DFT (LDA) predicts that cubic rubidium manganese fluoride has a unit cell volume of 70.10 Å³, a number of atoms in the cell of 5 and a volume per atom of 14.02 Å³.